| compound | space group | theory | result |
|---|---|---|---|
| Tl2Mo4O13 | No. 146 | r2SCAN+U | volume of the unit cell (hexagonal axes) 872.7 Å³; number of atoms in the cell 57 |
| MoNi2Si3 | R3m | MACE-MPA-0 (machine-learned potential) | unit-cell volume (hexagonal axes) 250.0 Å³; number of formula units Z 3; volume per atom 13.89 Å³ |